Calculated properties

When Al1 O1 Ti2 (#194) is calculated with r2SCAN, the volume of the conventional unit cell (8 atoms) is 102.4 Å³.